Computed values

crystal	space group	theory	remark	net moment per formula unit [μB]
TiCrB$_4$	#191	r2SCAN	-	2.00
L12 Mn3Ge	Pm-3m	r2SCAN	other calculations of this phase find no net moment	9.37
Zn$_2$SnSiAs$_4$	#82	r2SCAN	-	0.00
InReO4F2	P1	r²SCAN+rVV10	-	0.00